SrAg6Zn6 (space group Immm) / r2SCAN / energy above hull: 15 meV/atom / cohesive energy: 2.28 eV/atom / states at Fermi level: 0.32 per eV per atom / unenhanced Sommerfeld coefficient: 9.8 mJ/(mol K²) / density: 8.37 g/cm³